[r²SCAN+rVV10] BaAg4Br6 [I-42m]: unit cell volume (Z = 2) = 661.5 Å³, volume per atom = 30.07 Å³
[HSE06+D3] Pb2UO5 (lead uranium oxide) [P2/c]: unit cell volume (64 atoms) = 1069 Å³
[r²SCAN+rVV10] CdC6O4N10H8 [C2/c]: unit cell volume (116 atoms) = 1180 Å³, volume per atom = 10.17 Å³
[r²SCAN] Pb2Pd3Ge (lead palladium germanide) [R-3m]: unit cell volume (hexagonal axes, Z = 3) = 344.6 Å³
[revPBE] NiFeO3 (nickel iron oxide) [R32]: unit cell volume (hexagonal axes, 30 atoms) = 294.2 Å³, volume per atom = 9.805 Å³
[SevenNet-0 (machine-learned potential)] CaRhSi [P4/nmm]: unit cell volume (6 atoms) = 121.0 Å³, volume per atom = 20.17 Å³
[PET-OMAD-S (machine-learned potential)] LiSbS2 [R-3m]: unit cell volume (hexagonal axes) = 237.6 Å³, number of formula units Z = 3
[r²SCAN] Sc3Co2Ga4 intermetallic [C2/m]: unit cell volume (18 atoms) = 304.6 Å³, volume per atom = 16.92 Å³
[HSE] Au4Li [I4/mmm]: unit cell volume = 166.5 Å³, number of formula units Z = 2, volume per atom = 16.65 Å³
[r²SCAN] YCuIn4 intermetallic [Cmcm]: unit cell volume = 540.2 Å³, number of atoms in the cell = 24
[r²SCAN] Nb4CoP (niobium cobalt phosphide) [P4/mcc]: unit cell volume = 187.3 Å³, number of formula units Z = 2
[r²SCAN] InTi4N5 (indium titanium nitride) [I4/m]: unit cell volume (20 atoms) = 203.4 Å³, volume per atom = 10.17 Å³